## C in Fd-3m
HSE06 results
unit cell volume (8 atoms): 44.56 Å³

## Cs2CdTiSe4 in Imm2
r2SCAN results
unit cell volume: 587.5 Å³
number of formula units Z: 2